First-principles data

formula, space group, method, spectral width of the hyperbolic regime [eV], "mean ε2 over 800–2500 nm (interband only, no Drude term)"
trigonal palladium gold telluride (PdAu2Te6), P-31m, r2SCAN+rVV10, 0.00, 61
tetragonal Ta6MoPd intermetallic, I4/mmm, r²SCAN, 0.00, 58